cubic Fe₄TaZn (F-43m, No. 216); r²SCAN; magnetization M: 1.20 Bohr magnetons per atom
trigonal N₅Na₂Y₂Zr₂ (P-3m1, No. 164); r²SCAN+rVV10; atomic volume: 15.2 Å^3/atom
monoclinic K₃LiPu₂S₆ (C2/m, No. 12); r²SCAN+rVV10; magnetization M: 0.67 Bohr magnetons per atom
BaAgIn2Sn (I4mm); r²SCAN; bulk elastic modulus: 46 GPa